Computed values

Al1 N2 Sc1 (R3̄m) by DFT (PBEsol) => shear modulus (Hill average) 160.2 GPa, Young's modulus (Hill average) 390.9 GPa, elastic constant C11 474.7 GPa, elastic constant C12 127.6 GPa, elastic constant C13 95.23 GPa
N6 Pa4 S1 (R3̄m) by r2SCAN meta-GGA => electronic permittivity 10.33, lowest optical vibration at Γ 68 cm⁻¹, highest vibration at Γ, with the longitudinal shift 737 cm⁻¹
zincblende BeSe (F4̄3m) by r2SCAN+D3(BJ) => volume 17 Å³/atom
rutile SnO2 (P42/mnm), -1.5% biaxial strain in the (001) plane by DFT (PBEsol) => mean electron mass 0.18 m_e; vs measured: unstrained SnO2 (P42/mnm): electron mass 0.3 m_e (density-of-states)
C1 N6 Ti7 (R3̄m) by PET-OMat-S (machine-learned potential) => lowest optical phonon at the zone centre (negative if imaginary) 101.8 cm⁻¹
Hf2 In1 Pd2 (P4/mbm) by r2SCAN meta-GGA => density 12.01 g/cm³, energy above competing phases 10 meV/atom, cohesive energy 5.34 eV/atom, states at Fermi level 0.47 per eV per atom
I2 Se1 Te1 Th1 (C2/m) by HSE06 hybrid DFT => calculated band gap 2.0 eV
sphalerite ZnSe by MACE-MPA-0 (machine-learned potential) => energy of formation -0.7 eV/atom; vs measured: formation enthalpy -164.5 kJ/mol (α, 298.15 K, vapour pressure)